First-principles data

SrAc2MoO6 (space group P21/c, no. 14) by r²SCAN+U -> largest atomic moment 1.12 μB, magnetisation 0.00 T, lead of parallel spins over the best other order -2 meV per magnetic atom
Cu2Zn3 (space group P-3m1, no. 164) by PET-OMAD-S (machine-learned potential) -> lowest optical phonon at the zone centre (negative if imaginary) 77.80 cm⁻¹
bixbyite dysprosium sesquioxide, Si_O by HSE06 hybrid DFT -> emission width at 300 K (hole capture at charge +3) 0.59 eV
Ag2AlBS4 (space group I-4, no. 82) by r2SCAN meta-GGA -> electron mass in the lightest direction 0.27 mₑ, electron mass in the heaviest direction 0.28 mₑ, electrons' distance to the next band at their edge 0.15 eV, electrons' least distance to the next band, among the states near their edge 0.11 eV, distance from the electrons' edge to the other spin's 0.00 eV, hole mass in the lightest direction 0.92 mₑ
Sc3Mg3CuGe2 (space group P-62m, no. 189) by r2SCAN meta-GGA -> electrons per atom (filled shells, Ge 4p) 3.8, band centre from the Fermi level (filled shells, Ge 4p) -2.76 eV
TaOs2In (space group Fm-3m, no. 225) by r2SCAN meta-GGA -> density of states within about 0.2 eV of the Fermi level 0.030 states/eV per atom
BaLaAgTe2S (space group Cmcm, no. 63) by r²SCAN+rVV10 -> computed least direct gap with spin-orbit coupling 1.64 eV
LaMgB3O7 (space group Cmme, no. 67), calculated at 600 K by r2SCAN meta-GGA -> lattice thermal conductivity within one 100 nm grain (a) 5.2 W/(m K), lattice thermal conductivity within one 100 nm grain (b) 5.7 W/(m K), lattice thermal conductivity within one 100 nm grain (c) 3.5 W/(m K)
V4Cr2Ge3C3 (space group C2/c, no. 15) by r2SCAN meta-GGA -> energy of formation -0.36 eV/atom
Tl2HfI4Br2 (space group C2/m, no. 12) by HSE06 hybrid DFT -> computed band gap 2.95 eV
Pb4O(BO3)(PO4) (space group P21/c, no. 14), V_B by r²SCAN with HSE06 band edges -> zero phonon line (electron capture at charge -1) 2.24 eV, classical barrier to nonradiative capture (electron capture at charge -1) 0.01 eV
Sr3Ag2Al9 (space group Immm) by r2SCAN meta-GGA -> states at the Fermi level per eV per atom of its element (Sr 4d) 0.28, states at the Fermi level per eV per atom of its element (Ag 4d) 0.038, states at the Fermi level per eV per atom of its element (Al 3p) 0.19
ZrCo4Ga3 (space group R-3m, no. 166) by r2SCAN meta-GGA -> mean Bader basin volume (Zr) 12.3 Å³, mean Bader basin volume (Co) 13.1 Å³, mean Bader basin volume (Ga) 12.7 Å³
a-Hf0.8Zr0.2O1.22N0.52 on top of GaN by r²SCAN with hybrid band edges (remark: a learned potential made the glass) -> hole barrier 0.19 eV
Sr3B2S6 (space group C2/m, no. 12) by HSE06 hybrid DFT -> computed band gap 3.01 eV
Mo5Si2 (space group P42/mmc, no. 131) by r2SCAN meta-GGA -> density 8.76 g/cm³, energy above competing phases 67 meV/atom, cohesive energy 5.64 eV/atom, states at Fermi level 0.51 per eV per atom